Calculated properties

Y3MgPd8 (R3m) / DFT (r2SCAN) / Y 4d electron count per atom (filled states): 2.0 / centre of gravity of the occupied Y 4d states with respect to the Fermi energy: -2.67 eV / Pd 4d electron count per atom (filled states): 9.3 / centre of gravity of the occupied Pd 4d states with respect to the Fermi energy: -3.09 eV
Al3La2Y (Cmmm, no. 65) / DFT (r2SCAN) / reflectance (λ = 450 nm): 63 % / reflectance (λ = 550 nm): 58 % / reflectance (λ = 633 nm): 65 % / reflectance (λ = 650 nm): 65 %
InAl3Sb4 (P-43m), Sb 3d core level, reference: antimony, in space group 166 / DFT (r2SCAN) / core-electron binding energy (CEBE) measured from the VB top: 527.38 eV / XPS binding energy shift: -0.82 eV / initial-state shift: -1.31 eV / screening correction to the initial-state core-level shift: 0.49 eV
AgAl5Se8 (P-42m) / r2SCAN and r2SCAN+rVV10 / static relative permittivity: 8
β-(InxGa1−x)2O3 (x = 0.125)/β-AlxIn1−xGaO3 (x = 0.75) interface, coherently strained to (001)-oriented β-Ga2O3 / a dielectric-dependent hybrid with spin–orbit coupling (remark: this method failed a lab check: barrier for holes) / barrier height for holes going from β-In0.25Ga1.75O3 to β-Al0.75In0.25GaO3: 0.0362 eV
Ba2PuNbO6 (C2/m) / DFT (r2SCAN) / formation energy relative to the convex hull: 0.0 meV atom⁻¹ / cohesive energy Ec: 6.33 eV atom⁻¹ / density ρ: 7.49 g/cm3 / formation energy per atom including spin-orbit coupling: -3.244 eV atom⁻¹
GaAs/In0.1875Al0.0625Ga0.75As interface, coherently strained to (001)-oriented GaAs / HSE06 with spin–orbit coupling / barrier height for electrons going from GaAs to In0.1875Al0.0625Ga0.75As: -0.135 eV / barrier height for holes going from GaAs to In0.1875Al0.0625Ga0.75As: -0.0471 eV / calculated bandgap of GaAs: 1.30 eV / calculated bandgap of In0.1875Al0.0625Ga0.75As: 1.12 eV
HfNa2O7Si2 (P-1, no. 2), electron trapped by its own lattice distortion / DFT (r2SCAN) / self-trapping energy EST: 0.18 eV / trap level below the conduction band edge: 2.58 eV / energy cost of the lattice distortion: 2.40 eV